{"compound": "delafossite AuAlO2 (01-15) surface", "space_group": "R-3m", "method": "r2SCAN", "γ_surf [J/m^2]": 1.30}
{"compound": "rhombohedral Sr3Tc4O12 (0001) surface", "space_group": "R-3m", "method": "r2SCAN", "γ_surf [J/m^2]": 1.42}